Simulation summary

(010)-oriented Ca2LuRuO6 surface (space group No. 14), O-terminated, with O and Ca beneath | DFT-r2SCAN | position of filled surface states above the valence band edge 0.28 eV | isotropic part of the surface stress tensor (positive for tension) 0.3 N/m
(0001)-oriented PbSb2O6-type SrSb2O6 surface, terminated by a half layer of Sr, with 3 O beneath | DFT-r2SCAN | position of filled surface states above the valence band edge 0.23 eV | isotropic part of the surface stress tensor (positive for tension) -1.1 N/m
(001)-oriented Er(SeO3)Cl surface (space group No. 62), OCl-terminated, with Se beneath | DFT-r2SCAN (remark: 4f levels left out) | position of filled surface states above the valence band edge 0.84 eV | isotropic part of the surface stress tensor (positive for tension) 0.7 N/m
(010)-oriented Zn3BeO4 surface (space group No. 31), O-terminated, with Zn beneath | DFT-r2SCAN | position of filled surface states above the valence band edge 0.56 eV | isotropic part of the surface stress tensor (positive for tension) -1.4 N/m